* Y₂S (P3̄m1): r2SCAN+rVV10 D(EF) 0.51 per eV per atom
* Ba₅Mg₁₈Si₁₃ (P6̄2m): r2SCAN meta-GGA D(EF) 0.11 per eV per atom
* MgPd₆Bi (P4/mmm): r2SCAN meta-GGA D(EF) 0.52 per eV per atom
* Mn₂Ni₉Sn (P4/mmm): r2SCAN meta-GGA D(EF) 0.52 per eV per atom
* LaNi₃In₆ (Pmmn): r2SCAN meta-GGA D(EF) 0.42 per eV per atom
* ordered SrMg₀.₅Zn₃.₅ (P4̄m2): r2SCAN meta-GGA D(EF) 0.51 per eV per atom
* PuHgInSb (Pmmm): r2SCAN+rVV10 D(EF) 0.68 per eV per atom
* Sc₂Ni₃Ge₅ (Cmc2₁): r2SCAN meta-GGA D(EF) 0.34 per eV per atom
* Hf₃Rh₂Au₃ (P6̄2m): r2SCAN meta-GGA D(EF) 0.52 per eV per atom
* Nb₆Mo₅Ir (Immm): r2SCAN meta-GGA D(EF) 0.53 per eV per atom
* K₄ThPu₃Se₈ (R3̄m): r2SCAN+rVV10 D(EF) 0.59 per eV per atom
* V₂Ru₃Ir₃ (Pm): r2SCAN meta-GGA D(EF) 0.89 per eV per atom
* Tl3Sc2PaS6 (C2/m): r2SCAN+rVV10 D(EF) 0.36 per eV per atom
* SrLaMg₂Co (P4/mmm): r2SCAN meta-GGA D(EF) 0.52 per eV per atom
* Sr2ZnGa3 (Fmmm): r2SCAN meta-GGA D(EF) 0.62 per eV per atom
* Mg₅PdPt₆ (Immm): r2SCAN meta-GGA D(EF) 0.31 per eV per atom